La4Ni3Pb4 (R3) by r²SCAN -> energy above the ground-state hull 205 meV atom⁻¹, cohesive energy per atom 4.11 eV atom⁻¹, DOS(E_F) 0.70 per eV per atom, Sommerfeld constant without mass enhancement 18.0 mJ/(mol K²), density 8.89 g/cm3, formation enthalpy with spin-orbit coupling -0.405 eV atom⁻¹
monoclinic Mn₅S₆ (C2/m, No. 12) by r²SCAN -> energy above the ground-state hull 31 meV atom⁻¹, cohesive energy per atom 4.08 eV atom⁻¹, DOS(E_F) 0.29 per eV per atom, Sommerfeld constant without mass enhancement 7.5 mJ/(mol K²), density 3.97 g/cm3
tetragonal Zn₂VTi (P4/mmm, No. 123) by r²SCAN -> energy above the ground-state hull 60 meV atom⁻¹, cohesive energy per atom 3.23 eV atom⁻¹, DOS(E_F) 0.62 per eV per atom, Sommerfeld constant without mass enhancement 5.88 mJ/(mol K²), density 6.55 g/cm3
monoclinic Sn₅NaBr₁₂ (C2/m, No. 12) by r2SCAN+rVV10 -> energy above the ground-state hull 71 meV atom⁻¹, cohesive energy per atom 2.87 eV atom⁻¹, DOS(E_F) 0.45 per eV per atom, Sommerfeld constant without mass enhancement 18.9 mJ/(mol K²), density 4.45 g/cm3, formation enthalpy with spin-orbit coupling -0.850 eV atom⁻¹
orthorhombic Al₃Ag₅Ba₂ (Ibam, No. 72) by r²SCAN -> energy above the ground-state hull 98 meV atom⁻¹, cohesive energy per atom 3.12 eV atom⁻¹, DOS(E_F) 0.49 per eV per atom, Sommerfeld constant without mass enhancement 11.5 mJ/(mol K²), density 6.24 g/cm3
orthorhombic IrMgB₄ (Pbam, No. 55) by r²SCAN -> energy above the ground-state hull 58 meV atom⁻¹, cohesive energy per atom 5.85 eV atom⁻¹, DOS(E_F) 0.11 per eV per atom, Sommerfeld constant without mass enhancement 1.62 mJ/(mol K²), density 7.58 g/cm3, formation enthalpy with spin-orbit coupling -0.246 eV atom⁻¹
cubic Ru₂Pu (Fd-3m, No. 227) by r²SCAN -> energy above the ground-state hull 15 meV atom⁻¹, cohesive energy per atom 5.48 eV atom⁻¹, DOS(E_F) 1.45 per eV per atom, Sommerfeld constant without mass enhancement 10.26 mJ/(mol K²), density 13.88 g/cm3, formation enthalpy with spin-orbit coupling -0.240 eV atom⁻¹ [experiment: density 14.06 g/cm³ (Cu2Mg type, from X-ray cell)]
ErCoIn5 (P4/mmm) by r²SCAN -> energy above the ground-state hull 1 meV atom⁻¹, DOS(E_F) 0.32 per eV per atom, Sommerfeld constant without mass enhancement 5.25 mJ/(mol K²), density 8.75 g/cm3